{"formula": "orthorhombic GeNiPtSi", "sg": "Pmc21, no. 26", "xc": "DFT-PBEsol", "conventional cell volume (Z = 2) [Å³]": 112.2, "volume per atom [Å³]": 14.02}
{"formula": "tetragonal Co2FePt", "sg": "P4/mmm, no. 123", "xc": "DFT-r2SCAN", "unit cell volume [Å³]": 49.76, "number of atoms in the cell": 4}
{"formula": "BaMgAu2Zn2", "sg": "P-3m1", "xc": "DFT-r2SCAN", "unit cell volume (Z = 1) [Å³]": 135.0, "volume per atom [Å³]": 22.50}
{"formula": "monoclinic K2MoO4 (dipotassium molybdate)", "sg": "C2/m, no. 12", "xc": "r²SCAN+rVV10", "unit cell volume [Å³]": 492.5, "number of formula units Z": 4, "volume per atom [Å³]": 17.59}
{"formula": "tetragonal InPd2Y2", "sg": "P4/mbm, no. 127", "xc": "PET-OMAD-S (machine-learned potential)", "unit cell volume (Z = 2) [Å³]": 213.1, "volume per atom [Å³]": 21.31}
{"formula": "CuAu-ordered GaInP2", "sg": "P-4m2, no. 115", "xc": "DFT-PBEsol", "unit-cell volume [Å³]": 90.32, "number of formula units Z": 1}
{"formula": "monoclinic InN6Sc5", "sg": "P2/m, no. 10", "xc": "DFT-r2SCAN", "unit cell volume [Å³]": 139.1, "number of atoms in the cell": 12}
{"formula": "monoclinic La5SSe3Tl", "sg": "Cm, no. 8", "xc": "DFT-r2SCAN", "conventional cell volume (20 atoms) [Å³]": 586.4}
{"formula": "tetragonal Au2CoS4Sn", "sg": "I-42m, no. 121", "xc": "PET-OMat-S (machine-learned potential)", "conventional cell volume [Å³]": 360.3, "number of atoms in the cell": 16}
{"formula": "Y3GeS2", "sg": "Immm", "xc": "DFT-r2SCAN", "volume of the conventional unit cell (Z = 2) [Å³]": 272.9}
{"formula": "monoclinic MoO3Sn", "sg": "P21/c, no. 14", "xc": "r²SCAN+rVV10", "volume of the unit cell (Z = 4) [Å³]": 279.8}
{"formula": "RbMgBO3", "sg": "P213", "xc": "DFT-r2SCAN", "unit cell volume (24 atoms) [Å³]": 333.6, "volume per atom [Å³]": 13.90}